Calculated properties

With M08-HX, we obtain for ScAlN2 [P4/nmm] a calculated bandgap of 3.98 eV.
With r²SCAN, we obtain for Cu₃Ge₄RhY₂ [P4̄m2] a worst-axis ρ0λ of 17.5 ×10⁻¹⁶ Ω m².
Calculations on Al₄BaPd₂Y [Amm2] with r²SCAN yield an abs. cross section per particle volume (small sphere in water, 400–700 nm) of 20 μm²/μm³ and an abs. cross section per particle volume (small sphere in water, 700–1350 nm) of 7.1 μm²/μm³.
With r2SCAN+rVV10, we obtain for Sr2SeS [R-3m] a F_vib including zero-point energy at 50 K of 26 meV atom⁻¹, a F_vib including zero-point energy at 100 K of 21 meV atom⁻¹, a F_vib including zero-point energy at 200 K of 0.0 meV atom⁻¹, a F_vib including zero-point energy at 298 K of -33 meV atom⁻¹, a F_vib including zero-point energy at 600 K of -178 meV atom⁻¹ and a F_vib including zero-point energy at 1000 K of -430 meV atom⁻¹.
Calculations on Ir₅Ni [P4/mmm] ((110) biaxial strain, ε = +2%) with r2SCAN+SOC yield an average DOS within approximately ±0.2 eV of the Fermi level of 1.016 states/eV per atom, a strain-induced change in total energy of 18.76 meV atom⁻¹ and a mean biaxial stress (tension positive) of 10.65 GPa.
Calculations on V4C2AsS [P-6m2] with r²SCAN yield a net spin moment of 0.00 Bohr magnetons per atom.
Calculations on Ge₃La₅N [P4/ncc] with PBEsol yield a mean atomic volume of 25.9 A^3/atom.
With r2SCAN + spin-orbit coupling, we obtain for CrGaV [P3m1] a mL(V) with spins along the c direction of -0.017 μ_B and a mL(V) with spins along the a direction of -0.015 μ_B.
With r2SCAN+U shifted to the HSE06 gap, we obtain for F₆InKMn [P3̄1c] a direct optical absorption onset E_onset at 1 μm⁻¹ of 5.83 eV, a calculated blueshift of the absorption onset from the bandgap of 1.50 eV, a direct optical absorption onset E_onset at 10 μm⁻¹ of 7.97 eV, an absorption coefficient at 589 nm from direct transitions of 0.00 per μm and an ideal PCE at 0.5 μm absorber thickness (direct transitions only) of 0.0 %.
With LDA, we obtain for CdZn2Te3 [P3m1] a mean atomic volume of 29.6 A^3/atom.
With r²SCAN, we obtain for LaMg2Cu2Ge2 [R-3m] an interband ε2 at 0.5 eV of 3.8, an interband ε2 at 0.75 eV of 6.4, an interband ε2 at 1 eV of 16, an interband ε2 at 1.25 eV of 17, an interband ε2 at 1.5 eV of 22 and an interband ε2 at 2 eV of 15.
Calculations on Co₂Fe₁₉S₈Sb₂₁Sr₈Ta₁₉Zr₂ [Imm2] with r²SCAN yield a mean atomic volume of 19.3 A^3/atom.